Crystal	Space group	Theory	Result
orthorhombic TiNi₂Cu₂	Immm, no. 71	DFT-r2SCAN	unit cell volume 119.3 Å³; number of formula units Z 2
orthorhombic Hf₄ZrSnN₈	Amm2, no. 38	DFT-HSE06	volume of the unit cell 333.2 Å³; number of formula units Z 2
monoclinic ScAl₃O₆	Cm, no. 8	SCAN	volume of the conventional unit cell 192.1 Å³; number of formula units Z 2
cubic Co₂GaGe	Fm-3m, no. 225	optB88-vdW	cell volume (16 atoms) 194.7 Å³
Pt8Si3	Pm-3m	DFT-r2SCAN	unit cell volume 174.5 Å³; number of formula units Z 1; volume per atom 15.86 Å³
monoclinic PbCo₂(PO₄)₂(OH)₂	C2/m, no. 12	r2SCAN+U	volume of the unit cell 340.3 Å³; number of formula units Z 2; volume per atom 10.01 Å³
ZnAsP	C2	DFT-r2SCAN	unit cell volume (Z = 4) 239.6 Å³
monoclinic ScVO₄	C2/m, no. 12	DFT-r2SCAN	volume of the conventional unit cell (Z = 8) 635.5 Å³
orthorhombic BaAgZn₂Ga	Imm2, no. 44	MACE-MPA-0 (machine-learned potential)	unit cell volume (10 atoms) 234.3 Å³
rhombohedral HgZnS₂	R3m, no. 160	DFT (LDA)	unit cell volume (hexagonal axes, 12 atoms) 258.9 Å³; volume per atom 21.58 Å³
orthorhombic FeB₃₁N₃₂	Imm2, no. 44	vdW-DF3-opt2	volume of the unit cell 1149 Å³; number of formula units Z 2
Co4PdPt3	P-6m2	MACE-MPA-0 (machine-learned potential)	cell volume V (8 atoms) 109.2 Å³; volume per atom 13.65 Å³
tetragonal RbLiH₂	P4/mmm, no. 123	DFT-PBE	cell volume 79.53 Å³; number of formula units Z 1
CoIr3Sb4P4	P1	DFT-PBEsol	cell volume V (12 atoms) 214.0 Å³
orthorhombic WMoO₆	Pmm2, no. 25	LDA+U	unit-cell volume 108.3 Å³; number of formula units Z 1; volume per atom 13.54 Å³
cubic CaCu₃Si₄O₁₂	Im-3, no. 204	DFT-HSE06	unit cell volume (40 atoms) 332.5 Å³; volume per atom 8.313 Å³
orthorhombic NbMo₂Pt	Ama2, no. 40	DFT-r2SCAN	unit cell volume 257.4 Å³; number of formula units Z 4
tetragonal Au₃La	P4/mmm, no. 123	DFT-r2SCAN	unit cell volume (4 atoms) 90.33 Å³
tetragonal HfPd₆In	P4/mmm, no. 123	DFT-r2SCAN	unit cell volume 127.1 Å³; number of atoms in the cell 8
paraelectric SbSI	Pnma, no. 62	optB86b-vdW	conventional cell volume 371.5 Å³; number of atoms in the cell 12
orthorhombic Zr₂WO₄(PO₄)₂	-	DFT-r2SCAN	unit cell volume 1075 Å³; number of atoms in the cell 68; volume per atom 15.81 Å³
tetragonal LaLuAl₂O₆	P4/mmm, no. 123	DFT-r2SCAN	unit-cell volume (Z = 1) 103.1 Å³
orthorhombic AlOCl	Pca2₁, no. 29	r2SCAN+rVV10	unit cell volume (Z = 4) 220.2 Å³; volume per atom 18.35 Å³
Fe2Pt3Ni3	P-4m2	MACE-MPA-0 (machine-learned potential)	volume of the unit cell 105.8 Å³; number of formula units Z 1